Calculated properties

Calculations on a film of hexagonal Nb₂AlC(0001) on 4H silicon carbide (0001)A with r²SCAN+rVV10 (remark: this method failed a lab check: work of separation) yield an ideal work of separation of 5.36 J m⁻².

With r²SCAN, we obtain for a (1 0 1)-oriented tetragonal HfNiCuSi₂ surface (I4̄m2) (terminated by a half-occupied layer of Hf over Cu) an electron work function of 3.97 eV.

Calculations on A15 Nb₃Ir with r²SCAN yield a formation energy of -0.49 eV atom⁻¹.

With r²SCAN, we obtain for rhombohedral CoHf₃S₆ (R3̄) a shortest Co–S bond length of 2.48 Å and a shortest Hf–S bond length of 2.55 Å.